Y6Ge2RuS14 (P3) by r2SCANh => magnetic moment 0.00 μB/formula unit
Cd(OH)Br (P21/c) by r2SCAN+rVV10 => magnetic moment 0.00 μB/formula unit
monoclinic SnMnLi2Se4 (Pc) by r2SCAN meta-GGA => magnetic moment 0.00 μB/formula unit
Ba3Cr2S6 (R-3m) by r2SCAN meta-GGA => magnetic moment 0.00 μB/formula unit
orthorhombic InK3As2 (Ibam) by r2SCAN+rVV10 => magnetic moment 0.00 μB/formula unit
cubic RuNi3Sc4 (Im-3m) by r2SCAN meta-GGA (remark: the magnetic order is undecided) => magnetic moment 0.00 μB/formula unit
BaCrBr4 (I4/mcm) by r2SCAN+rVV10 => magnetic moment 0.00 μB/formula unit
MnPt2Ni9 (P4/mmm) by DFT (PBEsol) (remark: another spin order may be lower) => magnetic moment 9.41 μB/formula unit
tetragonal NiCaBN (P4/nmm) by r2SCAN+rVV10 => magnetic moment 0.00 μB/formula unit
monoclinic Sr7Si21N32 (Pm) by r2SCAN meta-GGA => magnetic moment 0.00 μB/formula unit
UCu2P2 (P-3m1) by PBEsol+SOC (remark: other calculations of this phase find no net moment) => magnetic moment 1.77 μB/formula unit
orthorhombic CdLi4Te3 (C2221) by r2SCAN+rVV10 => magnetic moment 0.00 μB/formula unit
tetragonal FeNb4P (P4/mcc) by r2SCAN meta-GGA => magnetic moment 1.28 μB/formula unit
tetragonal Ta4BaO6 (P4/mmm) by r2SCANh => magnetic moment 0.00 μB/formula unit
orthorhombic Ni2O (Imma) by r2SCAN+U => magnetic moment 2.1 μB/formula unit
FeGe3O8 (Cmmm) by r2SCAN+U => magnetic moment 0.00 μB/formula unit
tetragonal SnMg2GeAs4 (I-4) by r2SCAN+rVV10 => magnetic moment 0.00 μB/formula unit
γ-SeO2 by r2SCAN+rVV10 => magnetic moment 0.00 μB/formula unit
monoclinic V4NaO5 (Cm) by r2SCAN+U (remark: the magnetic order is undecided) => magnetic moment 0.15 μB/formula unit
Hf3CoIrCuInSb2 (Pm) by r2SCAN meta-GGA => magnetic moment 0.00 μB/formula unit
CsPt5 (P6/mmm) by DFT (PBE) => magnetic moment 0.00 μB/formula unit
trigonal Os4Ti5 (P-3m1) by r2SCAN meta-GGA => magnetic moment 0.00 μB/formula unit
tetragonal AlNdGe (I41md) by DFT (PBE) (remark: other calculations of this phase find no net moment) => magnetic moment 3.47 μB/formula unit
RuRh3Ga4 (Im-3m) by r2SCAN meta-GGA => magnetic moment 0.00 μB/formula unit
monoclinic PtNiS2 (Pm) by r2SCAN+rVV10 => magnetic moment 0.05 μB/formula unit
tetragonal Al5FeMn4Si5 (I4mm) by r2SCAN meta-GGA (remark: the magnetic order is undecided) => magnetic moment 0.97 μB/formula unit
trigonal Re3TaS4Se4 (P3m1) by r2SCAN+D3(BJ) (remark: another spin order may be lower) => magnetic moment 1.26 μB/formula unit
monoclinic Fe3WLi2O8 (Cc) by PBE+U (remark: another spin order may be lower) => magnetic moment 4.00 μB/formula unit
L12 Fe3Al (Pm-3m) by DFT (PBEsol) => magnetic moment 6.71 μB/formula unit
cubic ThO2 (Fm-3m) by r2SCAN meta-GGA => magnetic moment 0.00 μB/formula unit
Ca2BeF6 (C2) by r2SCAN+rVV10 => magnetic moment 0.00 μB/formula unit
hexagonal FeScGe (P-62m) by DFT (PBE) => magnetic moment 0.00 μB/formula unit